DFT results

HSE06 gives the (100) surface of Sc2Pd2Ag (P4/mbm) (14.7 Å film) a work function of 3.4 eV. r2SCAN+U predicts that orthorhombic BaGdFe₂O₅ (Pmma) has a Fe–O nearest-neighbor distance of 1.89 Å, a Gd–O nearest-neighbor distance of 2.42 Å and a Ba–O nearest-neighbor distance of 2.80 Å. r2SCAN+rVV10 gives hexagonal BaMo₆Te₆ (P-6) a volume-normalised absorption cross-section of a small spherical particle in water over 400–700 nm of 6.9 μm²/μm³ and a volume-normalised absorption cross-section of a small spherical particle in water over 700–1350 nm of 1.7 μm²/μm³. r²SCAN gives rhombohedral Ca₂Nd₂O₃N (R-3m) a plasma energy (minimum over polarisation directions) of 0.37 eV, an E_p,mid/E_p,max of the three principal plasma energies of 1, a flat-surface solar absorptance of 55 %, a T_vis (daylight, 10 nm thick film) of 64 %, a localized surface plasmon resonance quality factor −ε_1/ε_2 at 633 nm of 0.00 and a R(633 nm) of 39 %. r²SCAN gives cubic Mg₄Ir₇As₆ (Im-3m) an Im ε_inter at ħω = 0.5 eV of 32, an Im ε_inter at ħω = 0.75 eV of 24, an Im ε_inter at ħω = 1 eV of 16, an Im ε_inter at ħω = 1.25 eV of 8.1, an Im ε_inter at ħω = 1.5 eV of 12 and an Im ε_inter at ħω = 2 eV of 22. r2SCAN+U gives rhombohedral Gd₂MgCoO₆ (R-3) a Co–O nearest-neighbor distance of 1.87 Å, a Mg–O nearest-neighbor distance of 2.02 Å and a Gd–O nearest-neighbor distance of 2.28 Å. PET-OMat-S (machine-learned potential) gives tetragonal SrGeSSe (P4/mmm) a C44 of 18.58 GPa, a Hill-averaged Poisson ratio of 0.265, a longitudinal wave velocity of the polycrystalline aggregate of 4.538 km/s, a v_t (polycrystal) of 2.567 km/s and a Debye temperature from elastic constants of 286.1 K. r²SCAN predicts that Ca3MnP3 (Imm2) has a ρ × λ (worst axis) of 196 ×10⁻¹⁶ Ω m² and a spin polarization P of the electric current of 100 %. r²SCAN gives the (110) surface of Mn3AlC (Pm-3m) (ending in half a plane of Mn over MnAlC) an out-of-plane displacement of outer manganese atoms (positive away from the slab centre) of -0.17 Å. r²SCAN gives TlMgF3 (Pm-3m) a ρ_calc of 6.98 g cm⁻³, an energy relative to competing phases of -1 meV per atom and a cohesive energy (E_coh) of 4.36 eV per atom. r²SCAN gives HfZrCoIr (F-43m) a volume of 17 Å³ per atom. r²SCAN predicts that monoclinic Sr₂PdSn₂ (C2/m) has a bulk modulus of 48 GPa.